Simulation summary

ZnSiAs2 in Ama2 was studied in SevenNet-l3i5 (machine-learned potential), where its cell volume V equals 719.7 Å³ and its number of atoms in the cell equals 32.
Within r2SCAN+rVV10, ZnCN2 in R-3m is found to have a cell volume V (hexagonal axes, 12 atoms) of 125.8 Å³.
Within r2SCAN+rVV10, PbPdS2Te in C2/m is found to have a cell volume V of 567.4 Å³ and a number of atoms in the cell of 20.
Within r2SCAN+rVV10, YNa3Br6 in P21/c is found to have a cell volume V of 573.2 Å³ and a number of formula units Z of 2.
Gd2SrF8 in C2/m was studied in r2SCAN, where its cell volume V (22 atoms) equals 301.6 Å³.
SrCa3Au2Sb2 in P-4m2 was studied in HSE06, where its cell volume V (8 atoms) equals 221.1 Å³.
Within PBE, Mo3ReSb2S4 in Pm is found to have a cell volume V (10 atoms) of 192.8 Å³ and a volume per atom of 19.28 Å³.
Within SevenNet-0 (machine-learned potential), V2CAl in R-3m is found to have a cell volume V (hexagonal axes, 12 atoms) of 145.6 Å³ and a volume per atom of 12.14 Å³.
Dy2LaCs3Se6 in C2/m was studied in r2SCAN+rVV10, where its cell volume V equals 794.2 Å³, its number of formula units Z equals 2 and its volume per atom equals 33.09 Å³.
Within r2SCAN, AgKGeF6 in P312 is found to have a cell volume V (Z = 1) of 150.4 Å³ and a volume per atom of 16.71 Å³.
Within PBEsol, ZrGeO4 in I-4m2 is found to have a cell volume V of 148.9 Å³ and a number of formula units Z of 2.
ZnCdS4 in P21/c was studied in r2SCAN, where its cell volume V equals 231.8 Å³ and its number of atoms in the cell equals 12.
Within PBE+D2, MnCl2 in P-3m1 (remark: not the ground state) is found to have a cell volume V of 67.99 Å³ and a number of formula units Z of 1.
Mn4AsCl5 in Imma was studied in r2SCAN+U+rVV10, where its cell volume V equals 1321 Å³ and its number of atoms in the cell equals 40.
Within rVV10, IrSeF in R3m is found to have a cell volume V (hexagonal axes) of 160.4 Å³ and a number of atoms in the cell of 9.
Within MACE-MPA-0 (machine-learned potential), HfSn3S7Se in R3m is found to have a cell volume V (hexagonal axes) of 880.8 Å³ and a number of atoms in the cell of 36.
Within MACE-MPA-0 (machine-learned potential), La9CoNi2Bi3 in P-3m1 is found to have a cell volume V of 458.0 Å³ and a number of formula units Z of 1.
Sr6Te3S2Se in C2 was studied in PET-OMAD-S (machine-learned potential), where its cell volume V (24 atoms) equals 761.3 Å³.
Al3Ru4W in I4/mmm was studied in LDA, where its cell volume V equals 213.5 Å³ and its number of atoms in the cell equals 16.
Within HSE06, RbFeO2 in I-42d is found to have a cell volume V (Z = 4) of 273.1 Å³ and a volume per atom of 17.07 Å³.
Within BEEF-vdW, Ta4Pd in I4/m is found to have a cell volume V of 178.3 Å³ and a number of atoms in the cell of 10.
InCl in Cmcm was studied in optB86b-vdW, where its cell volume V equals 230.4 Å³ and its number of atoms in the cell equals 8.
Within r2SCAN, Cd2SrF6 in C2/m is found to have a cell volume V (18 atoms) of 311.1 Å³.
Al15Fe9O32 in C2 was studied in r2SCAN+U, where its cell volume V equals 1093 Å³ and its number of formula units Z equals 2.